Calculated properties

We ran r²SCAN+rVV10 on MnGaAlSe4 (I-4) and found that its shear modulus is 21.5 GPa, its elastic modulus (E) is 55.0 GPa, its Poisson's coefficient ν is 0.28, its calculated density is 4.49 g/cm^3, its bulk modulus B is 41.0 GPa and its elastic anisotropy (universal index) is 1.1.

When Ge1 Hf3 (P4₂/n, tetragonal) is calculated with r2SCAN meta-GGA, the shear modulus is 69 GPa and the elastic modulus (E) is 175 GPa.